DFT-r2SCAN gives AlB₅N₆ (P3m1) a lowest optical phonon at the zone centre (negative if imaginary) of 163.6 cm⁻¹, a mean lattice thermal conductivity at 300 K of 214.1 W/(m K), a lattice thermal conductivity across the c axis at 300 K of 274.6 W/(m K) and a mean lattice thermal conductivity at 300 K with a single isotope of each element of 268.4 W/(m K).
DFT-HSE06 predicts that Pt substituting for Pd (next to 10 Pd and 2 V) in VPd8 (I4/mmm) (1 in 24) has a substitution energy of -0.2 eV.
DD-RSH-CAM gives O on As's site in wurtzite InAs (P63mc) a transition level above valence band (+1/0) of 0.56 eV and a transition level below conduction band (+1/0) of 0.00 eV.
DFT-r2SCAN predicts that AgAl₇ (Fmmm) has a wavelength (dip in reflectance) of 670 nm and a reflectance (dip in reflectance) of 81 %.
DFT (LDA) gives In₂S₂Te (R3m) a formation energy of -0.5 eV per atom.
DFT-r2SCAN gives Ca₂PdPt (Fm3̄m) a permittivity at 633 nm (ε1) of -14 and a permittivity at 633 nm (ε2) of 12.
r2SCAN+rVV10 predicts that Ca₃BN₃(110) (P4/mmm) grown on HfS₂(0001) (P3̄m1) has a work of separation of 0.69 J/m², a shortest distance across of 2.90 Å and an interface dipole of -2.61 eV.
DFT-r2SCAN gives a neutral missing P atom (VP) in Cu₄GeLaP₂ (P4/nmm) (P-rich regime) a unrelaxed formation energy of 2.17 eV and a change of net moment of 0.0 μB.
r2SCAN + SOC predicts that MoSSe₃W (P6̄m2) (remark: The undoped crystal's own electrons and holes change the coefficient by 10 μV/K or more up to 10¹⁸ per cm³ at 600 K and up to 10¹⁹ at 900 K, and the second set's often at heavier doping and lower temperature too. Those values, of which some even have their sign reversed, hang on the gap, and on giving electrons and holes the same relaxation time. r2SCAN usually makes a gap too narrow. HSE06 gives these bands a gap of 0.79 eV) has a undoped Seebeck coefficient (300 K) of -218 μV/K, a undoped Seebeck coefficient (600 K) of -162 μV/K and a undoped Seebeck coefficient (900 K) of -122 μV/K.
DFT-r2SCAN gives LaY2Sn (P4/mmm) an absorption of a small sphere in water (400 to 700 nm) of 21 μm²/μm³ and an absorption of a small sphere in water (700 to 1350 nm) of 6.3 μm²/μm³.
PBEsol+SOC gives CsLaS₂ (R3̄m) (remark: doubtful) a hole mass (harmonic mean over directions) of 0.793 m_e.
r2SCAN+rVV10 with HSE06 band edges gives a Mo-on-W antisite defect (MoW) in MoS₄W (P3̄m1) (defect formation energy minimized over growth conditions) a formation energy with Fermi level in mid gap of -0.06 eV.
DFT-r2SCAN gives orthorhombic BaSi2 (Pnma) (+1.2% biaxial strain in the (100) plane) an electron effective mass of 0.42 electron masses.
DFT-r2SCAN gives Ba₄InO₈Ta (Cmmm) a static dielectric constant of 24.
DFT-r2SCAN predicts that Ag₄AuZn₂ (Pbam) has a field gradient Vzz (Zn) of 1.86 ×10²¹ V/m², a field gradient's asymmetry (Zn) of 0.50, a quadrupole coupling size (Zn) of 5.49 MHz and a highest NQR line (Zn) of 1.58 MHz.
r2SCAN + SOC predicts that AuCaP (P6₃/mmc) (remark: The undoped crystal's own electrons and holes change the coefficient by 10 μV/K or more up to 10²⁰ per cm³ at 300 K, up to 10²⁰ at 600 K and up to 10²⁰ at 900 K, and the second set's often at heavier doping and lower temperature too. Those values, of which some even have their sign reversed, hang on the overlap, and on giving electrons and holes the same relaxation time. r2SCAN can close a real gap) has a undoped Seebeck coefficient (300 K) of -3 μV/K, a undoped Seebeck coefficient (600 K) of -27 μV/K and a undoped Seebeck coefficient (900 K) of -35 μV/K.
DFT-r2SCAN predicts that Ca2ScAlS5 (Cmc21) has a field gradient Vzz (Sc) of 0.58 ×10²¹ V/m², a field gradient's asymmetry (Sc) of 0.12, a quadrupole coupling size (Sc) of 3.10 MHz, a highest NQR line (Sc) of 0.664 MHz, a field gradient Vzz (Al) of -1.64 ×10²¹ V/m² and a field gradient's asymmetry (Al) of 0.79.
DFT-r2SCAN gives Au₄BiIn (F4̄3m) a nearest neighbours (Au–Au) of 2.81 Å, a nearest neighbours (Au–Bi) of 3.30 Å and a nearest neighbours (Au–In) of 3.30 Å.
DFT-r2SCAN gives Al6Mo8ReN18 (Amm2) a density of 7.12 g/cm³, an energy above competing phases of 23 meV/atom, a cohesive energy of 5.77 eV/atom and a states at Fermi level of 0.02 per eV per atom.
DFT-r2SCAN predicts that GaSiY₂ (P2₁/m) has a log moment slope with log volume of -0.45 and a hydrostatic bulk modulus of 82.1 GPa.
r2SCAN+rVV10 gives C₁₈H₂₆F₁₂HgN₂P₂S₂ (P1̄) an electron effective mass of 1.80 electron masses.
DFT-r2SCAN gives HfRu₄Zr₃ (R3̄m) a mean Bader basin volume (Hf) of 13.2 Å³, a mean Bader basin volume (Zr) of 12.9 Å³ and a mean Bader basin volume (Ru) of 21.4 Å³.
DFT-r2SCAN predicts that AgCr₂O₈Rb₃ (P3̄m1) has a calculated least direct gap of 2.70 eV.
Boltzmann equation in r2SCAN+U predicts that Ti3V2O9 (C2/c) (remark: without scattering by spins) has a ratio of the best direction's lattice thermal conductivity to the worst's at 300 K by the Boltzmann equation in r2SCAN+U of 1.09, a lattice thermal conductivity in its worst direction at 300 K by the Boltzmann equation in r2SCAN+U of 6.36 W/(m K) and a mean lattice thermal conductivity in r2SCAN+U at 300 K of 6.57 W/(m K).